Within r2SCAN, Ca6Pd5Zn (Immm) is found to have an electrons per atom (filled shells, Pd 4d) of 9.7, a band centre from the Fermi level (filled shells, Pd 4d) of -2.78 eV, an electrons per atom (filled shells, Zn 3d) of 10 and a band centre from the Fermi level (filled shells, Zn 3d) of -7.52 eV.
SrLa3Y3HfO12 (P1) was studied in r2SCAN, where its bulk modulus equals 146 GPa.
Within an estimate of Ce³⁺'s light (r2SCAN+U ΔSCF and a learned potential's force constants, scaled to measurement), Cs2BaSrI6 (P21/c) is found to have an estimated energy of Ce³⁺'s 5d-4f emission of 3.17 eV.
Within HSE06, Au4ICl3 (Cmm2) is found to have a computed band gap of 2.5 eV.